* Br₃H₂NZn₂ (Pc, monoclinic): r²SCAN, of the electrons alone, at long wavelengths birefringence 0.023, optical index n 1.845
* AgBaCl₆La (P3, trigonal): r²SCAN, of the electrons alone, at long wavelengths birefringence 0.025, optical index n 1.916
* ordered Hg₀.₅Cd₀.₅O (C2/m, monoclinic): r²SCAN, of the electrons alone birefringence 0.369, optical index n 2.309
* Br₃CdRb (Pnma, orthorhombic): r²SCAN, of the electrons alone, at long wavelengths birefringence 0.051, optical index n 1.848
* Ga₂S₃ (C2/m, monoclinic): r²SCAN, of the electrons alone birefringence 0.067, optical index n 2.709; vs observed: Ga2S3 (β, monoclinic, Cc): size of the birefringence = 0.0239 (single crystal)
* Au₂BrF (Cmm2, orthorhombic): r²SCAN, of the electrons alone birefringence 0.398, optical index n 2.502
* P₄RuSi₄ (P1, triclinic): r²SCAN, of the electrons alone, at long wavelengths birefringence 0.102, optical index n 3.671
* B8 BeSe: HSE06, of the electrons alone, at long wavelengths birefringence 0.125, optical index n 3.178
* BrHOZn (Pna2₁, orthorhombic): r²SCAN, of the electrons alone, at long wavelengths birefringence 0.074, optical index n 1.761
* AsAuK₂ (Cmcm, orthorhombic): r²SCAN, of the electrons alone, at long wavelengths birefringence 0.704
* GaLa₃O₆ (Cmc2₁, orthorhombic): HSE06, of the electrons alone, at long wavelengths birefringence 0.023, optical index n 1.945
* NaZn2InTe4 (I-42m): r²SCAN, of the electrons alone, at long wavelengths birefringence 0.061, optical index n 2.662
* Cl₂CsF₇ (C2/m, monoclinic): HSE06, of the electrons alone, at long wavelengths birefringence 0.281, optical index n 1.410
* BiGaO₃ (R3c, rhombohedral): HSE06, of the electrons alone, at long wavelengths birefringence 0.050, optical index n 2.260
* rhombohedral CaO₄U: r²SCAN, of the electrons alone birefringence 0.298, optical index n 2.374
* As₂BKNa₂ (I4/mmm, tetragonal): r²SCAN, of the electrons alone, at long wavelengths birefringence 0.618, optical index n 2.141